Calculations on Bi3In5 in I4/mcm with PBEsol + SOC yield a superconducting pairing gap of 0.63 meV, a relative spread of the superconducting gap of 9.5 %, a London penetration depth λL of 100 nm, a superconducting coherence length of 69 nm, an electronic heat capacity coefficient renormalised by electron-phonon coupling of 18 mJ/(K² mol of formula units) and a density of states at the Fermi level for both spins of 0.46 per eV per atom.
With DFT (r2SCAN), we obtain for Mo2N in Pmmn a superconducting pairing gap of 0.14 meV, a London penetration depth λL of 54 nm, a superconducting coherence length of 540 nm, an electronic heat capacity coefficient renormalised by electron-phonon coupling of 3.3 mJ/(K² mol of formula units), a density of states at the Fermi level for both spins of 0.33 per eV per atom and a ħω_p of 4.3 eV.
Calculations on NiZrBC in P4/nmm with DFT (r2SCAN) yield a superconducting pairing gap of 0.70 meV, a relative spread of the superconducting gap of 80 %, a London penetration depth λL of 53 nm, a superconducting coherence length of 83 nm, an electronic heat capacity coefficient renormalised by electron-phonon coupling of 7.1 mJ/(K² mol of formula units) and a density of states at the Fermi level for both spins of 0.48 per eV per atom.
Calculations on Pt3Ca2Si in R-3m with PBEsol + SOC yield a superconducting pairing gap of 0.060 meV, a London penetration depth λL of 55 nm, a superconducting coherence length of 1200 nm, an electronic heat capacity coefficient renormalised by electron-phonon coupling of 9.5 mJ/(K² mol of formula units), a density of states at the Fermi level for both spins of 0.47 per eV per atom and a ħω_p of 4.3 eV.
With DFT (r2SCAN), we obtain for Ni2MgLa2 in P4/mbm a superconducting pairing gap of 0.31 meV, a relative spread of the superconducting gap of 35 %, a London penetration depth λL of 76 nm, a superconducting coherence length of 160 nm, an electronic heat capacity coefficient renormalised by electron-phonon coupling of 13 mJ/(K² mol of formula units) and a density of states at the Fermi level for both spins of 0.69 per eV per atom.
With DFT (r2SCAN), we obtain for Zn5Mg5Ba2 in Pmmm a superconducting pairing gap of 0.10 meV, a London penetration depth λL of 53 nm, a superconducting coherence length of 840 nm, an electronic heat capacity coefficient renormalised by electron-phonon coupling of 22 mJ/(K² mol of formula units), a density of states at the Fermi level for both spins of 0.53 per eV per atom and a ħω_p of 4.5 eV.
With DFT (r2SCAN), we obtain for Ti4GeN3 in P6_3/mmc a superconducting pairing gap of 0.56 meV, a relative spread of the superconducting gap of 49 %, a London penetration depth λL of 57 nm, a superconducting coherence length of 100 nm, an electronic heat capacity coefficient renormalised by electron-phonon coupling of 12 mJ/(K² mol of formula units) and a density of states at the Fermi level for both spins of 0.43 per eV per atom.
Calculations on Al2Pd in Fm-3m with DFT (r2SCAN) yield a superconducting pairing gap of 0.061 meV, a London penetration depth λL of 28 nm, a superconducting coherence length of 2800 nm, an electronic heat capacity coefficient renormalised by electron-phonon coupling of 3.7 mJ/(K² mol of formula units), a density of states at the Fermi level for both spins of 0.37 per eV per atom and a ħω_p of 8.5 eV.
Calculations on AlTi3C4 in Pm-3m with DFT (r2SCAN) yield a superconducting pairing gap of 0.16 meV, a relative spread of the superconducting gap of 27 %, a London penetration depth λL of 50 nm, a superconducting coherence length of 460 nm, an electronic heat capacity coefficient renormalised by electron-phonon coupling of 9.0 mJ/(K² mol of formula units) and a density of states at the Fermi level for both spins of 0.34 per eV per atom.
Calculations on Sn3PdSr in I4mm with PBEsol + SOC yield a superconducting pairing gap of 0.024 meV, a London penetration depth λL of 53 nm, a superconducting coherence length of 4600 nm, an electronic heat capacity coefficient renormalised by electron-phonon coupling of 5.6 mJ/(K² mol of formula units), a density of states at the Fermi level for both spins of 0.34 per eV per atom and a ħω_p of 4.4 eV.
Calculations on L12 ZnPt3 with PBEsol + SOC yield a superconducting pairing gap of 0.31 meV, a relative spread of the superconducting gap of 47 %, a London penetration depth λL of 48 nm, a superconducting coherence length of 150 nm, an electronic heat capacity coefficient renormalised by electron-phonon coupling of 19 mJ/(K² mol of formula units) and a density of states at the Fermi level for both spins of 1.23 per eV per atom.
Calculations on Cu2MgLa2 in P4/mbm with DFT (r2SCAN) yield a superconducting pairing gap of 0.49 meV, a relative spread of the superconducting gap of 19 %, a London penetration depth λL of 77 nm, a superconducting coherence length of 83 nm, an electronic heat capacity coefficient renormalised by electron-phonon coupling of 19 mJ/(K² mol of formula units) and a density of states at the Fermi level for both spins of 0.92 per eV per atom.
With DFT (r2SCAN), we obtain for Ta4AlC3 in P63/mmc a superconducting pairing gap of 0.41 meV, a relative spread of the superconducting gap of 33 %, a London penetration depth λL of 70 nm, a superconducting coherence length of 140 nm, an electronic heat capacity coefficient renormalised by electron-phonon coupling of 10 mJ/(K² mol of formula units) and a density of states at the Fermi level for both spins of 0.34 per eV per atom.
Calculations on TiNbC2 in P4/mmm with DFT (r2SCAN) yield a superconducting pairing gap of 0.74 meV, a relative spread of the superconducting gap of 69 %, a London penetration depth λL of 41 nm, a superconducting coherence length of 130 nm, an electronic heat capacity coefficient renormalised by electron-phonon coupling of 4.4 mJ/(K² mol of formula units) and a density of states at the Fermi level for both spins of 0.30 per eV per atom.
Calculations on Pt2Te in P6_3/mmc with DFT (r2SCAN) yield a superconducting pairing gap of 0.094 meV, a London penetration depth λL of 38 nm, a superconducting coherence length of 1200 nm, an electronic heat capacity coefficient renormalised by electron-phonon coupling of 5.1 mJ/(K² mol of formula units), a density of states at the Fermi level for both spins of 0.49 per eV per atom and a ħω_p of 6.2 eV.
Calculations on Nb4N5 in I4/m with DFT (r2SCAN) yield a superconducting pairing gap of 3.6 meV, a relative spread of the superconducting gap of 75 %, a London penetration depth λL of 70 nm, a superconducting coherence length of 14 nm, an electronic heat capacity coefficient renormalised by electron-phonon coupling of 13 mJ/(K² mol of formula units) and a density of states at the Fermi level for both spins of 0.19 per eV per atom.